{"formula": "P-6m2 WN(10-10)/I4/mmm MoSi2(001) junction", "xc": "r²SCAN+rVV10", "work of separation (WoS) [J/m2]": 1.83, "shortest film–substrate distance [angstrom]": 1.84, "work function of the film minus that of the substrate [eV]": 0.45}
{"formula": "Cu2 Ge1 S2 Se2 Zn1", "sg": "Pmn2_1, no. 31", "case": "Cr_Zn, in the growth that favours it most", "xc": "r²SCAN with HSE06 band edges", "remark": "further charges may be stable", "E_form at the VBM (q = +2) [eV]": 1.17, "E_form at the VBM (q = +1) [eV]": 0.57, "E_form at the VBM (q = 0) [eV]": 1.17, "E_form at the VBM (q = -1) [eV]": 2.42, "E_form at the VBM (q = -2) [eV]": 4.53}